Task: estimate the DFT (r2SCAN) result for CuAlTeS (Cc) (at 300 K).
Answer: a-axis lattice thermal conductivity of a single 100 nm grain 2.7 W/(m K), lattice thermal conductivity along the b axis within a single 100 nm grain 2.5 W/(m K) and lattice thermal conductivity along the c axis within a single 100 nm grain 2.9 W/(m K)

Task: estimate the r²SCAN with spin–orbit coupling result for p-type transport in monoclinic Ba2BiSbO6.
Answer: Seebeck coefficient (1e+18 cm⁻³ doping, 900 K) 732 μV K⁻¹, Seebeck coefficient (1e+19 cm⁻³ doping, 900 K) 533 μV K⁻¹, Seebeck coefficient (1e+20 cm⁻³ doping, 900 K) 336 μV K⁻¹ and Seebeck coefficient (1e+21 cm⁻³ doping, 900 K) 142 μV K⁻¹